Calculated properties

Compound  Space group  Functional  Result
InTlNa₂O₄  P2/m, #10  DFT-r2SCAN  electron mass 3° off the a-axis 0.27 m_0; electron effective mass along b 0.28 m_0; effective electron mass at 3° to the ab-plane normal 0.34 m_0
GaPd₃Ag₃O₈  C2/m, #12  DFT-r2SCAN  net magnetization 0.00 μB per atom